Computed values

ThGeF₈ (P2₁/m)
functional: r2SCAN+rVV10
magnetic moment: 0.00 μB per formula unit

K₂RuBr₄Cl₂ (C2/m)
functional: r2SCAN+rVV10
net moment: 0.00 μB per formula unit